{"formula": "HfMnCoRh", "sg": "No. 216", "xc": "DFT (PBEsol)", "remark": "another spin order may be lower", "net moment [μB/formula unit]": 4.90}